* In3Rh4Mg [I4/mmm, tetragonal]: r²SCAN unscreened Drude plasma frequency ħω_p 4.55 eV, smallest eigenvalue of the unscreened plasma frequency tensor 4.39 eV, energy of the lowest plasmon mode 14.35 eV, fraction of incident sunlight absorbed by an opaque specimen 45 %, visible light transmission (VLT) through a 10 nm film 26 %, width of the hyperbolic region 0.00 eV
* Nb7SrO9 [P4/mmm, tetragonal]: r²SCAN unscreened Drude plasma frequency ħω_p 3.00 eV, smallest eigenvalue of the unscreened plasma frequency tensor 1.66 eV, energy of the lowest plasmon mode 13.09 eV, fraction of incident sunlight absorbed by an opaque specimen 52 %, visible light transmission (VLT) through a 10 nm film 33 %, width of the hyperbolic region 0.00 eV
* Y2CuSi [Amm2]: r²SCAN unscreened Drude plasma frequency ħω_p 2.53 eV, smallest eigenvalue of the unscreened plasma frequency tensor 1.93 eV, energy of the lowest plasmon mode 14.02 eV, fraction of incident sunlight absorbed by an opaque specimen 50 %, visible light transmission (VLT) through a 10 nm film 33 %, width of the hyperbolic region 0.00 eV
* AlIn2Y2 [C2/m, monoclinic]: r²SCAN unscreened Drude plasma frequency ħω_p 2.94 eV, smallest eigenvalue of the unscreened plasma frequency tensor 2.54 eV, energy of the lowest plasmon mode 12.71 eV, fraction of incident sunlight absorbed by an opaque specimen 46 %, visible light transmission (VLT) through a 10 nm film 26 %, width of the hyperbolic region 0.00 eV
* Zn2Cu4Hf3 [C2/m, monoclinic]: r²SCAN unscreened Drude plasma frequency ħω_p 4.77 eV, smallest eigenvalue of the unscreened plasma frequency tensor 3.88 eV, energy of the lowest plasmon mode 15.41 eV, quasi-static Q_LSPR (−ε_1/ε_2) at 633 nm 0.29, fraction of incident sunlight absorbed by an opaque specimen 39 %, visible light transmission (VLT) through a 10 nm film 22 %
* CaRuSn2 [Cmcm]: r²SCAN unscreened Drude plasma frequency ħω_p 4.15 eV, smallest eigenvalue of the unscreened plasma frequency tensor 2.78 eV, energy of the lowest plasmon mode 15.09 eV, fraction of incident sunlight absorbed by an opaque specimen 47 %, visible light transmission (VLT) through a 10 nm film 34 %, width of the hyperbolic region 0.00 eV
* YLa2Se3 [P-3m1, trigonal]: r²SCAN+rVV10 unscreened Drude plasma frequency ħω_p 5.25 eV, smallest eigenvalue of the unscreened plasma frequency tensor 5.12 eV, energy of the lowest plasmon mode 11.60 eV, quasi-static Q_LSPR (−ε_1/ε_2) at 633 nm 0.91, fraction of incident sunlight absorbed by an opaque specimen 39 %, visible light transmission (VLT) through a 10 nm film 71 %
* ZnPt6Rh2 [P4_2/mnm, tetragonal]: r²SCAN unscreened Drude plasma frequency ħω_p 5.16 eV, quasi-static Q_LSPR (−ε_1/ε_2) at 633 nm 0.75, fraction of incident sunlight absorbed by an opaque specimen 23 %, visible light transmission (VLT) through a 10 nm film 16 %, width of the hyperbolic region 0.00 eV, average imaginary part of the interband relative permittivity (800–2500 nm) 67
* La2PdPt3Sn4 [P-4m2]: r²SCAN unscreened Drude plasma frequency ħω_p 4.28 eV, smallest eigenvalue of the unscreened plasma frequency tensor 2.87 eV, energy of the lowest plasmon mode 12.49 eV, quasi-static Q_LSPR (−ε_1/ε_2) at 633 nm 0.13, fraction of incident sunlight absorbed by an opaque specimen 43 %, visible light transmission (VLT) through a 10 nm film 35 %
* Al4InRhSc [P4/mmm, tetragonal]: r²SCAN unscreened Drude plasma frequency ħω_p 4.69 eV, smallest eigenvalue of the unscreened plasma frequency tensor 3.65 eV, energy of the lowest plasmon mode 15.14 eV, fraction of incident sunlight absorbed by an opaque specimen 46 %, visible light transmission (VLT) through a 10 nm film 22 %, width of the hyperbolic region 0.00 eV
* MgAlSi [P4/nmm]: r²SCAN unscreened Drude plasma frequency ħω_p 7.02 eV, smallest eigenvalue of the unscreened plasma frequency tensor 4.57 eV, energy of the lowest plasmon mode 15.32 eV, quasi-static Q_LSPR (−ε_1/ε_2) at 633 nm 0.11, fraction of incident sunlight absorbed by an opaque specimen 34 %, visible light transmission (VLT) through a 10 nm film 35 %
* Cu2KSe2 [I4/mmm, tetragonal]: r²SCAN unscreened Drude plasma frequency ħω_p 2.65 eV, smallest eigenvalue of the unscreened plasma frequency tensor 1.20 eV, energy of the lowest plasmon mode 1.53 eV, transparency bandwidth above the plasmon resonance 0.43 eV, fraction of incident sunlight absorbed by an opaque specimen 68 %, visible light transmission (VLT) through a 10 nm film 76 %
* Ba3Pt2Sn4 [C2/m]: r²SCAN unscreened Drude plasma frequency ħω_p 2.74 eV, smallest eigenvalue of the unscreened plasma frequency tensor 1.79 eV, energy of the lowest plasmon mode 10.64 eV, fraction of incident sunlight absorbed by an opaque specimen 51 %, visible light transmission (VLT) through a 10 nm film 34 %, width of the hyperbolic region 0.00 eV
* AuCaSrSi3 [Fmmm, orthorhombic]: r²SCAN unscreened Drude plasma frequency ħω_p 1.89 eV, smallest eigenvalue of the unscreened plasma frequency tensor 1.52 eV, energy of the lowest plasmon mode 13.45 eV, fraction of incident sunlight absorbed by an opaque specimen 58 %, visible light transmission (VLT) through a 10 nm film 24 %, width of the hyperbolic region 0.00 eV
* Sn3Rh2 [P6_3/mmc, hexagonal]: r²SCAN unscreened Drude plasma frequency ħω_p 5.33 eV, smallest eigenvalue of the unscreened plasma frequency tensor 3.87 eV, energy of the lowest plasmon mode 14.92 eV, fraction of incident sunlight absorbed by an opaque specimen 42 %, visible light transmission (VLT) through a 10 nm film 28 %, width of the hyperbolic region 0.00 eV
* LaCa2Ge4 [Immm, orthorhombic]: r²SCAN unscreened Drude plasma frequency ħω_p 3.58 eV, smallest eigenvalue of the unscreened plasma frequency tensor 2.88 eV, energy of the lowest plasmon mode 13.67 eV, fraction of incident sunlight absorbed by an opaque specimen 52 %, visible light transmission (VLT) through a 10 nm film 36 %, width of the hyperbolic region 0.00 eV
* Pt4RhMo [C2/m, monoclinic]: r²SCAN unscreened Drude plasma frequency ħω_p 4.57 eV, smallest eigenvalue of the unscreened plasma frequency tensor 4.16 eV, quasi-static Q_LSPR (−ε_1/ε_2) at 633 nm 0.31, fraction of incident sunlight absorbed by an opaque specimen 27 %, visible light transmission (VLT) through a 10 nm film 9 %, width of the hyperbolic region 0.00 eV
* Al2Mo3GeSi3 [C2, monoclinic]: r²SCAN unscreened Drude plasma frequency ħω_p 2.68 eV, smallest eigenvalue of the unscreened plasma frequency tensor 2.15 eV, energy of the lowest plasmon mode 20.75 eV, fraction of incident sunlight absorbed by an opaque specimen 54 %, visible light transmission (VLT) through a 10 nm film 22 %, width of the hyperbolic region 0.00 eV
* AgCo2Se4 [Fd-3m]: r²SCAN unscreened Drude plasma frequency ħω_p 2.65 eV, energy of the lowest plasmon mode 4.94 eV, transparency bandwidth above the plasmon resonance 0.00 eV, fraction of incident sunlight absorbed by an opaque specimen 55 %, visible light transmission (VLT) through a 10 nm film 30 %, average imaginary part of the interband relative permittivity (800–2500 nm) 18
* Pa2ThO6 [P-3m1, trigonal]: r²SCAN unscreened Drude plasma frequency ħω_p 1.46 eV, smallest eigenvalue of the unscreened plasma frequency tensor 0.38 eV, energy of the lowest plasmon mode 12.32 eV, fraction of incident sunlight absorbed by an opaque specimen 76 %, visible light transmission (VLT) through a 10 nm film 91 %, width of the hyperbolic region 0.00 eV
* Rh8Ca3B6 [Fmmm, orthorhombic]: r²SCAN unscreened Drude plasma frequency ħω_p 3.37 eV, smallest eigenvalue of the unscreened plasma frequency tensor 3.21 eV, energy of the lowest plasmon mode 12.23 eV, fraction of incident sunlight absorbed by an opaque specimen 49 %, visible light transmission (VLT) through a 10 nm film 29 %, width of the hyperbolic region 0.00 eV
* Ga5Mg [C2/m, monoclinic]: r²SCAN unscreened Drude plasma frequency ħω_p 9.55 eV, smallest eigenvalue of the unscreened plasma frequency tensor 9.15 eV, energy of the lowest plasmon mode 13.62 eV, quasi-static Q_LSPR (−ε_1/ε_2) at 633 nm 1.6, fraction of incident sunlight absorbed by an opaque specimen 12 %, visible light transmission (VLT) through a 10 nm film 10 %
* Sn3Pt4PdLa2 [P-4m2, tetragonal]: r²SCAN unscreened Drude plasma frequency ħω_p 4.20 eV, smallest eigenvalue of the unscreened plasma frequency tensor 2.59 eV, energy of the lowest plasmon mode 12.27 eV, quasi-static Q_LSPR (−ε_1/ε_2) at 633 nm 0.10, fraction of incident sunlight absorbed by an opaque specimen 43 %, visible light transmission (VLT) through a 10 nm film 33 %
* Pt2MnSc [I4/mmm, tetragonal]: r²SCAN unscreened Drude plasma frequency ħω_p 5.11 eV, smallest eigenvalue of the unscreened plasma frequency tensor 3.66 eV, energy of the lowest plasmon mode 12.43 eV, quasi-static Q_LSPR (−ε_1/ε_2) at 633 nm 0.24, fraction of incident sunlight absorbed by an opaque specimen 40 %, visible light transmission (VLT) through a 10 nm film 30 %